Simulation summary

Compound & Symmetry & Theory & Remark & B/G & Longitudinal speed of sound [km/s] & Transverse sound velocity [km/s] & Average sound speed v_avg [km/s] & Debye temperature (Θ_D) [K] & Minimum lattice thermal conductivity [W/mK] \\
\hline
Sc2Mg3Ag3 & R3m & r2SCAN meta-GGA & metallic, and in good metals electrons carry most of the heat & 2.50 & 4.53 & 2.31 & 2.59 & 286 & 0.70 \\
IrRh5 & C2/m, no. 12 & r2SCAN meta-GGA & metallic, and in good metals electrons carry most of the heat & 1.71 & 6.13 & 3.52 & 3.91 & 485 & 1.3 \\